First-principles data

Within DFT (r2SCAN), hexagonal In3Pd2Lu3 (P-62m, hexagonal) (remark: the crystal is unstable) is found to have an exothermicity of the reaction with Mg(s) of 0.19 eV per Mg atom.

NaPd4Zn8 (I4/mmm) was studied in DFT (r2SCAN) (remark: the crystal is unstable), where its exothermicity of the reaction with Mg(s) equals 0.59 eV per Mg atom.